Computed values

[DFT-r2SCAN] AgCuBeGeTe4 in I-4: unit cell volume (16 atoms) = 436.3 Å³
[r2SCAN+rVV10] Cu3BaK2As3 in P-62m: unit cell volume = 217.3 Å³, number of atoms in the cell = 9
[DFT-r2SCAN] BiAc2Te in R-3m: unit cell volume (hexagonal axes, Z = 3) = 473.3 Å³
[DFT-HSE06] Sc4Hf3O12 in R-3: unit cell volume (hexagonal axes, Z = 6) = 1318 Å³, volume per atom = 11.56 Å³
[BLYP] hcp hafnium metal: unit cell volume = 46.22 Å³, number of atoms in the cell = 2, volume per atom = 23.11 Å³
[DFT-r2SCAN] AlGaAg2S4 in I-4: unit cell volume = 341.9 Å³, number of atoms in the cell = 16
[DFT-r2SCAN] Nb2TaP3 in Immm: unit cell volume (12 atoms) = 195.1 Å³, volume per atom = 16.26 Å³
[revPBE] Hg6Cs2S7 in P42nm: unit cell volume = 923.7 Å³, number of formula units Z = 2